Computed values

crystal & symmetry & case & functional & hydrogen adsorption energy E$_{ads}$ at the HSE06-D4 level [eV] & energy of adsorption of CO from the D4-corrected HSE06 hybrid functional [eV] & E$_{ads}$(H) − E$_{ads}$(CO) (HSE06+D4) [eV] \\
\hline
Au$_{7}$SrBa$_{12}$ & R$\bar{3}$ & (11$\bar{2}$0) surface plane & the study of adsorption in HSE06+D4 (starting from r2SCAN's structures) & -0.48 & -1.07 & 0.59 \\